{"compound": "cubic HgTl3", "space_group": "Pm-3m", "method": "G0W0 from r2SCAN", "G0W0 electron lifetime at 2 eV [fs]": 6.0, "G₀W₀ IMFP for 2 eV electrons [nm]": 8.0, "G₀W₀ IMFP for 5 eV electrons [nm]": 2.1, "hot-hole lifetime at 2 eV (G0W0) [fs]": 4.5, "G0W0 hole inelastic mean free path at 2 eV [nm]": 3.8}
{"compound": "orthorhombic Sc3TiN4", "space_group": "Cmmm", "method": "G0W0 from r2SCAN", "G0W0 electron lifetime at 2 eV [fs]": 3.3, "G₀W₀ IMFP for 2 eV electrons [nm]": 1.1, "G₀W₀ IMFP for 5 eV electrons [nm]": 0.6, "hot-hole lifetime at 2 eV (G0W0) [fs]": 25.7, "G0W0 hole inelastic mean free path at 2 eV [nm]": 12.3}